1. NbHfGeC [#164]: r2SCAN (remark: metallic, and in good metals electrons carry most of the heat) bulk over shear modulus 1.72, longitudinal sound speed 5.76 km/s, transverse sound speed 3.30 km/s, mean sound speed 3.67 km/s, Debye temperature 442 K, minimum lattice thermal conductivity 1.1 W/(m K)